## MgSe4Yb2 spinel
r²SCAN+rVV10 results
energy above hull: 77 meV/atom
cohesive energy: 4.17 eV/atom
states at Fermi level: 0.32 per eV per atom
unenhanced Sommerfeld coefficient: 5.25 mJ/(mol K²)
density: 6.03 g/cm³
formation energy with spin-orbit coupling: -1.755 eV/atom

## CrFe3Ir12 (space group P4/mmm, no. 123)
r²SCAN results
energy above hull: 25 meV/atom
cohesive energy: 6.56 eV/atom
states at Fermi level: 0.81 per eV per atom
unenhanced Sommerfeld coefficient: 30.6 mJ/(mol K²)
density: 19.02 g/cm³
formation energy with spin-orbit coupling: -0.128 eV/atom